r²SCAN gives AgPF6 (R-3) a conventional cell volume (hexagonal axes) of 308.2 Å³, a number of atoms in the cell of 24 and a volume per atom of 12.84 Å³.

PET-OMat-S (machine-learned potential) predicts that AuZnSr4 (P4/mmm) has a volume of the unit cell of 238.7 Å³, a number of atoms in the cell of 6 and a volume per atom of 39.79 Å³.

r²SCAN gives ZnLaO2 (P4/nmm) a conventional cell volume (80 atoms) of 1163 Å³ and a volume per atom of 14.54 Å³.

PBEsol predicts that WPdPt (Cmcm) has a volume of the conventional unit cell of 177.2 Å³, a number of formula units Z of 4 and a volume per atom of 14.77 Å³.

PBEsol gives RuNb2B2 (P4/mnc) a unit-cell volume (20 atoms) of 233.0 Å³ and a volume per atom of 11.65 Å³.

r2SCAN+rVV10 predicts that PbBaS2 (C2/c) has a conventional cell volume of 482.2 Å³ and a number of atoms in the cell of 16.

PBEsol gives ReRb2CsO4 (I-4) a unit cell volume (Z = 2) of 347.0 Å³.

LDA predicts that Nb2CB (R-3m) has a unit-cell volume (hexagonal axes) of 135.9 Å³ and a number of formula units Z of 3.

PBEsol predicts that hexagonal trilithium phosphide (P63/mmc) has a conventional cell volume of 114.8 Å³ and a number of atoms in the cell of 8.

EAM (force field) gives Ni4Cu3Co (P4/mmm) a volume of the unit cell of 90.12 Å³ and a number of formula units Z of 1.

r²SCAN gives NiLuSi3 (Cmmm) a unit cell volume (Z = 4) of 313.0 Å³ and a volume per atom of 15.65 Å³.

PBEsol predicts that Hf2ZrTiN4 (C2/m) has a volume of the unit cell of 176.7 Å³ and a number of formula units Z of 2.

PET-OMat-S (machine-learned potential) gives barium monosilicide (Imma) a unit cell volume of 239.2 Å³, a number of formula units Z of 4 and a volume per atom of 29.90 Å³.

LDA gives YPt5Te (P4/mmm) a conventional cell volume (7 atoms) of 124.3 Å³ and a volume per atom of 17.75 Å³.

HSE06 gives Cu4Ge (P4/nbm) a cell volume of 138.3 Å³ and a number of formula units Z of 2.

rSCAN predicts that Fe2RuScO6 (R3) has a unit cell volume (hexagonal axes, 30 atoms) of 318.4 Å³ and a volume per atom of 10.61 Å³.